| Crystal | Space group | Method | Result |
|---|---|---|---|
| C8H6N2O2S4 | No. 2 | SevenNet-l3i5+D3(BJ) (machine-learned potential) | unit cell volume 273.4 Å³; number of formula units Z 1 |
| In3PAs2 | No. 44 | LDA | volume of the conventional unit cell 315.6 Å³; number of formula units Z 2 |
| In6AlN7 | C2/m | SevenNet-l3i5 (machine-learned potential) | volume of the unit cell (Z = 2) 349.9 Å³ |
| Mg5STe4 | No. 82 | SG4 | volume of the unit cell 613.5 Å³; number of atoms in the cell 20 |
| sodium cadmium tin telluride (Na2CdSnTe4) | No. 82 | r2SCAN+rVV10 | conventional cell volume (16 atoms) 592.8 Å³ |
| MnCoFe2 intermetallic | No. 123 | LDA | conventional cell volume (4 atoms) 41.55 Å³ |
| sodium zirconium tin selenide (Na2ZrSnSe4) | No. 10 | r2SCAN+rVV10 | cell volume V (Z = 1) 195.8 Å³ |
| lithium thallium cobalt fluoride (LiTlCoF6) | No. 102 | r2SCAN+U | unit cell volume 225.7 Å³; number of atoms in the cell 18 |